First-principles data

Mn2SiGe (space group No. 4) (-0.8% biaxial strain in the (001) plane) was studied in PBEsol, where its maximum first-shell bond length around germanium equals 2.850 angstrom and its strain along the (001) plane normal equals 0.504 %.
Within r2SCAN, Cu2GeS3 (copper germanium sulfide) (space group No. 44) (+4.5% biaxial strain in the (100) plane) is found to have a maximum first-shell bond length around germanium of 2.368 angstrom and a strain along the (100) plane normal of -3.474 %.
Within r2SCAN, Si3C2Ge (space group C222) (at 6 GPa) is found to have a maximum first-shell bond length around germanium of 2.242 angstrom and a relative volume change of -3.656 %.